Calculations on cubic Hf1 Ir1 Ru1 Ti1 in F-43m with r2SCAN meta-GGA yield a Fermi-level density of states g(E<sub>F</sub>) in the presence of SOC of 0.74 per eV per atom and a cohesive energy per atom with spin-orbit coupling (SOC) of 6.64 eV per atom.

With HSE06 hybrid DFT, we obtain for triclinic C<sub>20</sub>H<sub>28</sub>N<sub>4</sub>NiO<sub>14</sub> in P-1 a theoretical bandgap of 4.25 eV.

Calculations on rhombohedral Bi1 La3 Pt8 in R3m with r2SCAN meta-GGA yield a N(E<sub>F</sub>) of 0.49 per eV per atom.

Calculations on Tl2MnGeF6 in Fm-3m with r2SCAN+U yield an average electron effective mass of 0.96 m₀.

With the RPA on the rivals' mixture (on r2SCAN's orbitals), we obtain for tetragonal Rb<sub>3</sub>Nb(O<sub>2</sub>)<sub>4</sub> (rubidium tetraperoxoniobate) in I-42m a RPA energy with respect to decomposition products of 39 meV/atom.

When Bi12GeO20 (I23) is measured, the shear modulus is 34.95 GPa (cubic, single crystal, 295 K, Hill average of single-crystal constants, adiabatic, resonance), the Young's modulus is 82 GPa, the Poisson's ratio is 0.28, the C11 is 128 GPa (single crystal, 300 K) and the C12 is 30.5 GPa (single crystal, constant electric field). Calculations on sillenite-type Bi<sub>12</sub>GeO<sub>20</sub> with revPBE+D3 yield an aggregate shear modulus of 34.7 GPa, a polycrystalline Young's modulus E of 87.4 GPa, an orientation-averaged Poisson's ratio of 0.258, a C<sub>11</sub> of 126 GPa, a C<sub>12</sub> of 27.4 GPa and a C<sub>13</sub> of 27.4 GPa.

With r2SCAN shifted to the HSE06 gap, we obtain for Li3Y3HfS8 in R-3m a theoretical offset of the absorption onset above the band gap of 0.60 eV, a direct absorption edge (α = 10 μm⁻¹) of 3.74 eV, an α<sub>dir</sub>(589 nm) of 0.00 per μm and a η<sub>max</sub> of an ideal 0.5 μm thick solar cell (direct transitions only) of 3.3 %.

With HSE06 hybrid DFT, we obtain for orthorhombic La6 N6 Ni4 P1 Sb3 in Amm2 a volume of 17.5 Å3/atom.

With r2SCAN with HSE06 band edges, we obtain for C vacancy in rhombohedral B4C in R-3m (site 3a at 0 0 0) a number of unpaired spins in charge state 0 of 0.00 and a number of unpaired spins in charge state -1 of 1.

With r2SCAN meta-GGA, we obtain for La6Sb4O12Se3 in Fd-3m (at 300 K) a median mean free path of heat-carrying phonons of 23 nm, a κ-weighted median phonon speed of 2.1 km/s and a thermal-conductivity-weighted median phonon lifetime of 11 ps.

With r2SCAN+U, we obtain for tetragonal Ba2 Mn1 O4 in I4/mmm an rms displacement of Ba along c at 298 K of 0.069 Å, a u<sub>rms</sub> of Ba perpendicular to c at 298 K of 0.072 Å, an rms displacement of Mn along c at 298 K of 0.057 Å, a u<sub>rms</sub> of Mn perpendicular to c at 298 K of 0.075 Å, an rms displacement of O along c at 298 K of 0.081 Å and a u<sub>rms</sub> of O perpendicular to c at 298 K of 0.085 Å.

With DFT (PBEsol), we obtain for the (11-20) surface of Ag6Al in R-3 (7.6 Å film) a γ<sub>surf</sub> of 1.21 J m⁻².

With r2SCAN meta-GGA, we obtain for tetragonal Cr3 Pt12 V1 in P4/mmm an average partial charge on vanadium by Bader partitioning of 1.43 e, an average partial charge on chromium by Bader partitioning of 1.18 e and an average partial charge on platinum by Bader partitioning of -0.41 e.

Calculations on the orthorhombic C2 Ti1 V2 (010) surface in Immm with r2SCAN meta-GGA yield a γ<sub>surf</sub> of 2.35 J m⁻².

With r2SCAN+U+rVV10, we obtain for triclinic Fe1 Mg1 Mn5 O12 in P1 an average partial charge on magnesium by Bader partitioning of 1.77 e, an average partial charge on manganese by Bader partitioning of 1.94 e, an average partial charge on iron by Bader partitioning of 1.91 e and an average partial charge on oxygen by Bader partitioning of -1.12 e.

With r2SCAN meta-GGA, we obtain for tetragonal Co1 Fe1 Ga2 in P4/mmm an Im ε<sub>inter</sub> at ħω = 3 eV of 13 and an Im ε<sub>inter</sub> at ħω = 5 eV of 11.

Calculations on orthorhombic B4 Fe2 Ir3 Y2 in Fmmm with r2SCAN meta-GGA yield a maximum local spin magnetic moment μ<sub>spin</sub> within a sphere of 2.29 μ_B and a relative energy of the lowest-lying non-altermagnetic spin structure (lowest altermagnet taken as zero) of -137 meV per magnetic atom.

With DFT (PBEsol), we obtain for tetragonal Hf1 In1 Pt2 in P4/mmm a lowest ω<sub>opt</sub>(Γ) (< 0 if imaginary) of 60.05 cm^-1.

Calculations on tetragonal F8 Hg2 Sr1 in I422 with r2SCAN meta-GGA yield an EFG V<sub>zz</sub> (Sr) of -2.51 ×10²¹ V/m², a η of the EFG at Sr of 0.00, an unsigned quadrupole coupling constant (QCC) of Sr of 18.5 MHz, a position of the highest-frequency peak in the strontium NQR spectrum of 3.08 MHz, an EFG V<sub>zz</sub> (F) of 18.1 ×10²¹ V/m² and a η of the EFG at F of 0.12.

Calculations on tetragonal AgAlTe<sub>2</sub> (silver aluminium telluride) in P-4m2 with r2SCAN meta-GGA yield an enthalpy of formation of -0.41 eV per atom.

With r2SCAN meta-GGA, we obtain for orthorhombic Ca1 S4 Zn3 in Amm2 a lowest ω<sub>opt</sub>(Γ) (< 0 if imaginary) of 48.06 cm^-1, an average electronic part of the relative permittivity of 5.033 and a long-wavelength index of refraction (isotropic average) of 2.244.

Calculations on monoclinic Al1 Gd1 O2 in P2<sub>1</sub>/c with r2SCAN meta-GGA (remark: the magnetic order is undecided) yield a largest atomic magnetic moment of 7.24 μ_B, a saturation magnetization of 0.00 T, an unsigned degree of spin polarisation at E<sub>F</sub> of 0.00 % and a min(E<sub>non</sub>-FM) − E<sub>FM</sub> of -11 meV per magnetic atom.

With r2SCAN meta-GGA, we obtain for monoclinic Co1 Ti1 Zn2 in P2<sub>1</sub>/m an enthalpy of formation of -0.20 eV per atom.

With r2SCAN+rVV10, we obtain for rhombohedral Se8 Ti3 Zr1 in R-3m an EFG V<sub>zz</sub> (Zr) of -3.36 ×10²¹ V/m², a η of the EFG at Zr of 0.00, an unsigned quadrupole coupling constant (QCC) of Zr of 14.3 MHz, a position of the highest-frequency peak in the zirconium NQR spectrum of 4.28 MHz, an EFG V<sub>zz</sub> (Ti) of -1.96 ×10²¹ V/m² and a η of the EFG at Ti of 0.11.